Computed values

Q: What does r2SCAN give for a Bi$_{3}$NbO$_{7}$(110) slab in C222$_{1}$ (terminated by a half layer of O, with Bi, Bi, a half layer of O and O beneath, from the bulk band edges)?
A: The E$_{vac}$ − E$_{VBM}$ is 5.12 eV.